Simulation summary

- amorphous gallium-selenium-sulfur (9 at.% Ga, 82 at.% Se and 9 at.% S): r²SCAN+rVV10 (remark: a learned potential made the glass) vibrational entropy at 300 K 5.09 k_B per atom, zero-point vibrational energy 26.6 meV per atom
- amorphous Si₃₀.₄B₉.₆O₃₀N₃₀: r²SCAN+rVV10 (remark: a learned potential made the glass) vibrational entropy at 300 K 1.34 k_B per atom, zero-point vibrational energy 115 meV per atom
- amorphous Si93La7 oxide: r²SCAN+rVV10 (remark: a learned potential made the glass; the cells have voids) vibrational entropy at 300 K 1.78 k_B per atom, zero-point vibrational energy 102 meV per atom
- amorphous Hf76Si24 oxide: r²SCAN+rVV10 (remark: a learned potential made the glass) vibrational entropy at 300 K 2.26 k_B per atom, zero-point vibrational energy 76.3 meV per atom
- amorphous Al85La15 oxide: r²SCAN+rVV10 (remark: a learned potential made the glass) vibrational entropy at 300 K 1.83 k_B per atom, zero-point vibrational energy 85.2 meV per atom
- amorphous Zr42Te58 oxide: r²SCAN+rVV10 (remark: a learned potential made the glass) vibrational entropy at 300 K 2.63 k_B per atom, zero-point vibrational energy 64.7 meV per atom
- amorphous La₂₂.₆Hf₁₄.₅O₆₂.₉: r²SCAN+rVV10 (remark: a learned potential made the glass) vibrational entropy at 300 K 2.92 k_B per atom, zero-point vibrational energy 55.7 meV per atom
- amorphous germanium-silicon-selenium (25 at.% Ge, 11 at.% Si and 64 at.% Se): r²SCAN+rVV10 (remark: a learned potential made the glass) vibrational entropy at 300 K 4.57 k_B per atom, zero-point vibrational energy 32.0 meV per atom
- amorphous germanium-silicon-phosphorus-tellurium (26 at.% Ge, 7 at.% Si, 14 at.% P and 53 at.% Te): r²SCAN+rVV10 (remark: a learned potential made the glass) vibrational entropy at 300 K 5.05 k_B per atom, zero-point vibrational energy 27.3 meV per atom
- amorphous Ga₁₉Ge₁₀.₂Si₇.₃O₆₃.₅: r²SCAN+rVV10 (remark: a learned potential made the glass) vibrational entropy at 300 K 2.16 k_B per atom, zero-point vibrational energy 80.9 meV per atom
- amorphous Hf₁₇.₅Si₈Lu₅.₆Al₃.₈O₆₅.₁: r²SCAN+rVV10 (remark: a learned potential made the glass) vibrational entropy at 300 K 2.25 k_B per atom, zero-point vibrational energy 77.3 meV per atom
- amorphous Fe82B12Co6: DFT-r2SCAN (remark: a learned potential made the glass) vibrational entropy at 300 K 3.20 k_B per atom, zero-point vibrational energy 44.1 meV per atom
- amorphous Hf₁₈.₉Al₁₃.₉Ti₂.₉O₆₄.₃: r²SCAN+rVV10 (remark: a learned potential made the glass) vibrational entropy at 300 K 2.10 k_B per atom, zero-point vibrational energy 76.3 meV per atom
- amorphous Si56Mg32Y12 oxide: r²SCAN+rVV10 (remark: a learned potential made the glass) vibrational entropy at 300 K 1.86 k_B per atom, zero-point vibrational energy 91.4 meV per atom
- amorphous Si:H (69 at.% Si and 31 at.% H, 1.891 g/cm3): r²SCAN+rVV10 (remark: a learned potential made the glass) vibrational entropy at 300 K 2.00 k_B per atom, zero-point vibrational energy 104 meV per atom
- amorphous Al₂₄.₃Hf₇.₁Ti₆O₆₂.₆: r²SCAN+rVV10 (remark: a learned potential made the glass) vibrational entropy at 300 K 1.82 k_B per atom, zero-point vibrational energy 83.7 meV per atom
- amorphous germanium-antimony-tellurium (15 at.% Ge, 47 at.% Sb and 38 at.% Te): r²SCAN+rVV10 (remark: a learned potential made the glass) vibrational entropy at 300 K 5.77 k_B per atom, zero-point vibrational energy 18.7 meV per atom
- amorphous Ti57Hf26Ta17 oxide: r²SCAN+rVV10 (remark: a learned potential made the glass) vibrational entropy at 300 K 2.21 k_B per atom, zero-point vibrational energy 72.7 meV per atom
- amorphous Si30Ge20Se31Te19: r²SCAN+rVV10 (remark: a learned potential made the glass) vibrational entropy at 300 K 4.33 k_B per atom, zero-point vibrational energy 35.5 meV per atom
- amorphous Si:H (55 at.% Si and 45 at.% H, 1.650 g/cm3): r²SCAN+rVV10 (remark: a learned potential made the glass) vibrational entropy at 300 K 1.82 k_B per atom, zero-point vibrational energy 126 meV per atom
- amorphous Si₃₂.₆B₅.₄Al₃.₈O₁₆.₉N₄₁.₄: r²SCAN+rVV10 (remark: a learned potential made the glass) vibrational entropy at 300 K 1.29 k_B per atom, zero-point vibrational energy 112 meV per atom
- amorphous Ti₂₆.₄La₈.₃O₆₅.₃: r²SCAN+rVV10 (remark: a learned potential made the glass) vibrational entropy at 300 K 2.27 k_B per atom, zero-point vibrational energy 70.4 meV per atom
- amorphous iron-cobalt-hafnium (52 at.% Fe, 30 at.% Co and 18 at.% Hf): DFT-r2SCAN (remark: a learned potential made the glass) vibrational entropy at 300 K 3.88 k_B per atom, zero-point vibrational energy 33.5 meV per atom
- amorphous germanium-antimony-selenium (18 at.% Ge, 26 at.% Sb and 56 at.% Se): r²SCAN+rVV10 (remark: a learned potential made the glass) vibrational entropy at 300 K 5.16 k_B per atom, zero-point vibrational energy 24.3 meV per atom